DFT results

## Li2AgGa2 in R-3m
r²SCAN results
electrical resistivity of a square nanowire 8 nm wide at room temperature (r2SCAN): 23.1 μΩ-cm

## Ni2P in Fm-3m
HSE results
min. optical phonon freq. at Γ (imag. as negative): 232.6 cm-1

## TiS3 in P21/m, Ti vacancy, in the growth that favours it most
r²SCAN+rVV10 with HSE06 band edges results
defect formation energy E^f for a mid-gap Fermi level: 2.54 eV

## BaMgGa2Sn2 in P-3m1
r²SCAN results
electronic DOS at the Fermi energy: 0.25 per eV per atom

## nickel hexacyanoplatinate in Fm-3m
r²SCAN and HSE06 results
highest polar LO phonon frequency: 2295 cm-1

## La6BiTe5 in C2/m
r²SCAN+rVV10 results
remark: metallic, and in good metals electrons carry most of the heat
ratio of bulk modulus to shear modulus: 2.22
longitudinal sound velocity: 3.74 km s⁻¹
sound velocity vT (shear mode): 1.98 km s⁻¹
average sound velocity: 2.22 km s⁻¹
TD: 203 K
κL,min: 0.41 W/m-K

## Ba3SrZn2S6 in Cm
r²SCAN results
min. optical phonon freq. at Γ (imag. as negative): -59.40 cm-1
one-third of the trace of the high-frequency dielectric tensor: 5.145
isotropically averaged refractive index n(λ → ∞): 2.268

## B-type scandium oxide in C2/m, F_{O} center, 4i site at (0.03, 0, 0.66), under the growth conditions most favorable for the defect
r²SCAN with HSE06 band edges results
remark: further charges may be stable
formation energy in the +1 charge state with the Fermi level at the valence band maximum: -4.15 eV